Calculated properties

IrPtScZn (F-43m) by r2SCAN meta-GGA → unit cell volume (16 atoms) 246.0 Å³
Pb4S3SnTe2 (I4mm) by DFT-LDA → unit cell volume (20 atoms) 558.1 Å³
BiK3Se3 (P213) by r2SCAN+rVV10 → unit cell volume 908.6 Å³, number of formula units Z 4
Cr6BSnSi (P-6) by revPBE → unit cell volume (9 atoms) 112.5 Å³, volume per atom 12.50 Å³